Simulation summary

formula & space group & theory & remark & result \\
\hline
Na₂CeGeTe₄ & P2/m & r²SCAN+rVV10 & - & energy above hull 83 meV/atom; cohesive energy 3.54 eV/atom; density 5.19 g/cm³; formation energy with spin-orbit coupling -0.958 eV/atom \\
LiMnI₃ & C2/m & r²SCAN+U+rVV10 & - & energy above hull 57 meV/atom; density 4.13 g/cm³; formation energy with spin-orbit coupling -0.982 eV/atom \\
Sc₂Te & C2/m & r²SCAN+rVV10 & - & energy above hull 74 meV/atom; cohesive energy 4.52 eV/atom; density 4.59 g/cm³; formation energy with spin-orbit coupling -0.868 eV/atom \\
AcAlPuO₆ & P312 & DFT (r2SCAN) & - & energy above hull 86 meV/atom; cohesive energy 6.16 eV/atom; density 7.58 g/cm³; formation energy with spin-orbit coupling -3.160 eV/atom \\
AlHTe & P1 & r²SCAN+rVV10 & - & energy above hull 48 meV/atom; cohesive energy 3.14 eV/atom; density 3.29 g/cm³; formation energy with spin-orbit coupling -0.273 eV/atom \\
AlCrSe₃ & P2₁/m & r²SCAN+rVV10 & - & energy above hull 60 meV/atom; cohesive energy 3.99 eV/atom; density 4.47 g/cm³ \\
Ca₂TiVO₆ & C2/m & r²SCAN+U & - & energy above hull 17 meV/atom; density 4.15 g/cm³ \\
Tl₃NpF₈ & Pm3̄m & DFT (r2SCAN) & - & energy above hull 45 meV/atom; cohesive energy 4.27 eV/atom; density 7.35 g/cm³; formation energy with spin-orbit coupling -2.761 eV/atom \\
ScGaF₆ & Fm3̄m & DFT (r2SCAN) & - & energy above hull 6 meV/atom; cohesive energy 5.10 eV/atom; density 3.21 g/cm³ \\
FrNa₂TaSe₄ & I4̄2m & r²SCAN+rVV10 & - & energy above hull 30 meV/atom; density 4.80 g/cm³; formation energy with spin-orbit coupling -1.196 eV/atom \\
CaPbMo₂O₈ & P3̄m1 & DFT (r2SCAN) & - & energy above hull 85 meV/atom; cohesive energy 5.52 eV/atom; density 4.40 g/cm³; formation energy with spin-orbit coupling -2.249 eV/atom \\
CsAgF₃ & I4/mcm & DFT (r2SCAN) & - & energy above hull 0.0 meV/atom; cohesive energy 3.32 eV/atom; density 5.54 g/cm³ \\
Na₂CrH₅ & Pnma & DFT (r2SCAN) & - & energy above hull 6 meV/atom; cohesive energy 2.38 eV/atom; density 2.01 g/cm³ \\
SrPu2O8 & C2/m & DFT (r2SCAN) & - & energy above hull 157 meV/atom; cohesive energy 5.29 eV/atom; density 6.22 g/cm³; formation energy with spin-orbit coupling -2.557 eV/atom \\
GaSiPS & P3m1 & r²SCAN+rVV10 & - & energy above hull 86 meV/atom; cohesive energy 4.07 eV/atom; density 3.14 g/cm³ \\
K2NiI4 & P-1 & r²SCAN+U+rVV10 & - & energy above hull 50 meV/atom; density 3.91 g/cm³; formation energy with spin-orbit coupling -1.025 eV/atom \\
Ba₆PtCu & P3̄1c & DFT (r2SCAN) & - & energy above hull 32 meV/atom; cohesive energy 2.99 eV/atom; density 4.38 g/cm³; formation energy with spin-orbit coupling -0.252 eV/atom \\
gadolinium oxynitrate (GdO(NO₃)) & Aem2 & r²SCAN+rVV10 & - & energy above hull 0.0 meV/atom; cohesive energy 5.24 eV/atom; density 5.31 g/cm³ \\
Ba₃SiN₃H & Cmce & DFT (r2SCAN) & - & energy above hull 0.0 meV/atom; cohesive energy 4.47 eV/atom; density 5.33 g/cm³ \\
K₄AgZn₃F₁₂ & Im3̄m & DFT (r2SCAN) & - & energy above hull 22 meV/atom; cohesive energy 3.68 eV/atom; density 4.07 g/cm³ \\
RbBiHgF₆ & P312 & DFT (r2SCAN) & - & energy above hull 79 meV/atom; cohesive energy 3.28 eV/atom; density 5.33 g/cm³; formation energy with spin-orbit coupling -2.236 eV/atom \\
Ba₃GeI₂ & Fddd & r²SCAN+rVV10 & - & energy above hull 0.0 meV/atom; cohesive energy 3.72 eV/atom; density 4.71 g/cm³; formation energy with spin-orbit coupling -1.433 eV/atom \\
Dy₁₂C₆I₁₇ & C2/c & r²SCAN+rVV10 & 4f levels left out & energy above hull 0.0 meV/atom; density 6.52 g/cm³ \\
CsCmSiS4 & Pnma & r²SCAN+rVV10 & - & energy above hull 6 meV/atom; cohesive energy 4.78 eV/atom; density 4.75 g/cm³; net moment 0.00 μB per formula unit; formation energy with spin-orbit coupling -1.624 eV/atom \\